BaIn₂Te₄ (Cccm), n-type carriers | HSE06 + SOC | S (600 K, doping 1e+18 cm⁻³): -438 uV/K | S (600 K, doping 1e+19 cm⁻³): -250 uV/K | S (600 K, doping 1e+20 cm⁻³): -125 uV/K | S (600 K, doping 1e+21 cm⁻³): -46 uV/K
CdAlBiTe (R3m), holes | HSE06 + SOC | S (600 K, doping 1e+18 cm⁻³): 72 uV/K | S (600 K, doping 1e+19 cm⁻³): 188 uV/K | S (600 K, doping 1e+20 cm⁻³): 102 uV/K
Sr₃B₂S₆ (C2/c), holes | r²SCAN + SOC | S (600 K, doping 1e+18 cm⁻³): 700 uV/K | S (600 K, doping 1e+19 cm⁻³): 502 uV/K | S (600 K, doping 1e+20 cm⁻³): 304 uV/K | S (600 K, doping 1e+21 cm⁻³): 113 uV/K
AgCuIn₂Sn₂S₈ (Imm2), holes | r²SCAN + SOC (remark: The undoped crystal's own electrons and holes change the coefficient by 10 μV/K or more up to 10¹⁸ per cm³ at 600 K and up to 10¹⁹ at 900 K, and the second set's often at heavier doping and lower temperature too. Those values, of which some even have their sign reversed, hang on the gap, and on giving electrons and holes the same relaxation time. r2SCAN usually makes a gap too narrow. HSE06 gives these bands a gap of 1.38 eV) | S (600 K, doping 1e+18 cm⁻³): 709 uV/K | S (600 K, doping 1e+19 cm⁻³): 584 uV/K | S (600 K, doping 1e+20 cm⁻³): 386 uV/K | S (600 K, doping 1e+21 cm⁻³): 187 uV/K
Bi₃InTe₆ (R3m), holes | HSE06 + SOC | S (600 K, doping 1e+20 cm⁻³): 111 uV/K
gallium trifluoride (GaF₃) (Cmcm), n-type carriers | r²SCAN + SOC | S (600 K, doping 1e+18 cm⁻³): -498 uV/K | S (600 K, doping 1e+19 cm⁻³): -302 uV/K | S (600 K, doping 1e+20 cm⁻³): -127 uV/K
3R-molybdenum diselenide, holes | r²SCAN + SOC (remark: The undoped crystal's own electrons and holes change the coefficient by 10 μV/K or more up to 10¹⁸ per cm³ at 900 K, and the second set's often at heavier doping and lower temperature too. Those values hang on the gap, and on giving electrons and holes the same relaxation time. r2SCAN usually makes a gap too narrow. HSE06 gives these bands a gap of 1.37 eV) | S (600 K, doping 1e+18 cm⁻³): 576 uV/K | S (600 K, doping 1e+19 cm⁻³): 380 uV/K | S (600 K, doping 1e+20 cm⁻³): 193 uV/K | S (600 K, doping 1e+21 cm⁻³): 82 uV/K
Ba₉Ge₄O (I4/m), holes | HSE06 + SOC | S (600 K, doping 1e+18 cm⁻³): -146 uV/K | S (600 K, doping 1e+19 cm⁻³): 409 uV/K | S (600 K, doping 1e+20 cm⁻³): 303 uV/K | S (600 K, doping 1e+21 cm⁻³): 122 uV/K
calcium hafnate (CaHfO₃) (R3̄), holes | HSE06 + SOC | S (600 K, doping 1e+18 cm⁻³): 855 uV/K | S (600 K, doping 1e+19 cm⁻³): 657 uV/K | S (600 K, doping 1e+20 cm⁻³): 459 uV/K | S (600 K, doping 1e+21 cm⁻³): 261 uV/K
sodium hexahydroxostannate (Na₂Sn(OH)₆) (R3̄), n-type carriers | r²SCAN + SOC | S (600 K, doping 1e+18 cm⁻³): -482 uV/K | S (600 K, doping 1e+19 cm⁻³): -287 uV/K | S (600 K, doping 1e+20 cm⁻³): -116 uV/K
BaCa₂Sb₂ (P3̄m1), holes | r²SCAN + SOC (remark: The undoped crystal's own electrons and holes change the coefficient by 10 μV/K or more up to 10¹⁸ per cm³ at 900 K, and the second set's often at heavier doping and lower temperature too. Those values hang on the gap, and on giving electrons and holes the same relaxation time. r2SCAN usually makes a gap too narrow. HSE06 gives these bands a gap of 1.62 eV) | S (600 K, doping 1e+18 cm⁻³): 661 uV/K | S (600 K, doping 1e+19 cm⁻³): 464 uV/K | S (600 K, doping 1e+20 cm⁻³): 278 uV/K | S (600 K, doping 1e+21 cm⁻³): 135 uV/K
LaTa₃O₉ (Pnma), holes | r²SCAN + SOC | S (600 K, doping 1e+18 cm⁻³): 716 uV/K | S (600 K, doping 1e+19 cm⁻³): 518 uV/K | S (600 K, doping 1e+20 cm⁻³): 324 uV/K | S (600 K, doping 1e+21 cm⁻³): 148 uV/K